DFT results

at 1064 nm, r2SCAN carried to HSE06's gap by Miller's rule predicts that Ca(IO3)(OH) [P1] (wavelength: 1064) has a maximum phase-matched effective nonlinear coefficient at 1064 nm of 4.27 pm/V, a phase-matched second-harmonic figure of merit d_eff²/n³ at a fundamental wavelength of 1064 nm of 3.098 pm²/V², a powder SHG coefficient at 1064 nm of 5.22 pm/V and a d_max at 1064 nm for E(2ω) ∥ E(ω) of 11.72 pm/V.